DFT results

When GeAsSe (Pnna) is calculated with r²SCAN+D4, the calculated electronic band gap of an unsupported layer is 2.25 eV.